Simulation summary

## silver metaantimonate (space group C2/m)
DFT-r2SCAN results
m*_DOS (electrons): 0.28 m0
effective conduction band density of states (300 K): 3.8e+18 cm^-3
ΔE to next CB: 4.27 eV
hole eff. mass: 1.4 m0
valence-band density-of-states effective mass: 3.9 m0
N_V (300 K): 2e+20 cm^-3

## NaLiMn(CO₃)(PO₄) (space group P2₁)
r2SCAN+U results
m*_DOS (electrons): 3.0 m0
effective conduction band density of states (300 K): 1.3e+20 cm^-3
energy of the next same-spin conduction band above the lowest conduction band: 0.24 eV
energy separation to the opposite-spin conduction band minimum: 2.33 eV
hole eff. mass: 7.6 m0
valence-band density-of-states effective mass: 8.2 m0

## Ca₂TaN₃ (space group Cmc2₁)
DFT-r2SCAN results
m*_DOS (electrons): 0.67 m0
effective conduction band density of states (300 K): 1.4e+19 cm^-3
ΔE to next CB: 0.77 eV
hole eff. mass: 1.2 m0
valence-band density-of-states effective mass: 2.4 m0
N_V (300 K): 9.2e+19 cm^-3

## NdSmCl₃ (space group C2/m)
r2SCAN+rVV10 results
m*_DOS (electrons): 4.0 m0
effective conduction band density of states (300 K): 2e+20 cm^-3
ΔE to next CB: 0.11 eV
hole eff. mass: 2.6 m0
valence-band density-of-states effective mass: 4.0 m0
N_V (300 K): 2e+20 cm^-3